Calculated properties

1. Cs2NiMnS4 in Fddd: r2SCAN+SOC m$_{orb}$(Ni) for M ∥ b 0.072 μB, orbital moment per Ni atom (M ∥ c) 0.069 μB
2. Ba$_{5}$Zn$_{2}$B$_{4}$O$_{12}$F$_{2}$ in C2/c, No. 15, for T = 300 K: r2SCAN κ$_{lat}$ (a axis) 1.3 W/(m K), LTC along the b-axis 1.0 W/(m K), κ$_{lat}$ (c axis) 0.95 W/(m K)
3. amorphous Si90Y10 oxide: r2SCAN (remark: a learned potential made the glass) formation energy per atom (ΔE$_{f}$) -2.977 eV atom⁻¹
4. C$_{22}$H$_{36}$CuN$_{6}$O$_{12}$ in P$\bar{1}$, No. 2: r2SCAN+rVV10 shifted to the HSE06 gap long-wavelength refractive index 1.64, electronic part of the relative permittivity (ε$_{el}$) 2.68, real part of the complex refractive index at 589 nm 1.66, birefringence in the long-wavelength limit 0.244, birefringence (λ = 589 nm) 0.263, constringence 44
5. Au2CuSi in P4/mmm: MACE-MPA-0 (machine-learned potential) lowest optical-branch frequency at the BZ center (negative for an imaginary mode) 43.16 cm-1
6. Sc$_{5}$Ge$_{4}$(001) slab in Pnma, No. 62: PBEsol (remark: perhaps lowered by a distortion) surface energy γ 1.53 J m-2
7. Ni$_{3}$Hf$_{3}$As$_{4}$ in I$\bar{4}$3d, No. 220: r2SCAN average phonon frequency of the Hf atoms 107 cm-1, average phonon frequency of the Ni atoms 220 cm-1, average phonon frequency of the As atoms 187 cm-1
8. InNi$_{2}$As in Pbcm, No. 57: r2SCAN 4s orbital population per As atom (occupied states) 1.7, As 4s-band center vs. E$_{F}$ (occupied states) -11.78 eV, 4p orbital population per As atom (occupied states) 3.7, As 4p-band center vs. E$_{F}$ (occupied states) -4.35 eV